First-principles data

r2SCAN+U predicts that FeNbO4 (C2/m) has a unit cell volume of 267.8 Å³, a number of formula units Z of 4 and a volume per atom of 11.16 Å³. PBE+D3(BJ) predicts that S3 Se1 W2 (P3m1) has a unit cell volume of 107.9 Å³ and a number of formula units Z of 1. DFT-PBEsol predicts that Al6 Hf1 Ti4 Zr3 (Imm2) has a unit cell volume of 489.7 Å³ and a number of formula units Z of 2. GAM gives CsRbCdZnF6 (F-43m) a unit cell volume (40 atoms) of 679.9 Å³. hybrid DFT (HSE06) predicts that LaZnPO (P4/nmm) has a unit cell volume (Z = 2) of 145.5 Å³ and a volume per atom of 18.19 Å³. DFT (r2SCAN) predicts that Ga1 N2 Sn1 Zr4 (P-6m2) has a unit cell volume of 133.5 Å³ and a number of formula units Z of 1. PET-OMAD-S (machine-learned potential) gives Pb7CdTe8 (Pmmm) a unit cell volume (Z = 1) of 521.9 Å³ and a volume per atom of 32.62 Å³. PET-OMat-S (machine-learned potential) gives ordered In0.5Ga0.5Sb (P3m1) a unit cell volume (4 atoms) of 133.5 Å³.